DFT results

r²SCAN+rVV10 run on NaBaP [P63/mmc, #194] finished: net moment = 0.00 μB per formula unit
DFT (r2SCAN) run on NaBe2Ni7ScAl12O36 [P-6, #174] (remark: the magnetic order is undecided) finished: net magnetic moment = 4.00 μB per formula unit